First-principles data

- monoclinic Na₃Cu(AsO₄)(CO₃) (P2₁/m): r²SCAN+U unit-cell volume 312.8 Å³, number of atoms in the cell 26
- hexagonal HfN (hafnium(III) nitride) (P6₃/mmc): PET-OMat-S (machine-learned potential) unit-cell volume 46.86 Å³, number of atoms in the cell 4, volume per atom 11.71 Å³
- cubic tantalum(IV) carbide: r²SCAN unit-cell volume (8 atoms) 88.84 Å³
- triclinic CuNi₉O₁₀ (P1̄): r²SCAN+U unit-cell volume 183.6 Å³, number of formula units Z 1